Calculated properties

| Formula | Symmetry | Theory | Result |
|---|---|---|---|
| Mg3Ni3PdO8 | R-3m | r2SCAN+U | net magnetic moment 0.00 μB/atom |
| Tl2AgRhF6 | Fm-3m, No. 225 | r²SCAN | energy above hull 0.0 meV/atom; cohesive energy 3.57 eV/atom; density 7.47 g/cm³; formation energy with spin-orbit coupling -1.760 eV/atom |